Calculated properties

r²SCAN predicts that Fe$_2$CoPt (space group No. 139) has a volume of 13 Å³ per atom.
HSE gives MoAu$_5$ (space group No. 189) (remark: doubtful: the run may have ended in a false, metastable or unconverged electronic or spin state) a volume of 17 Å³ per atom.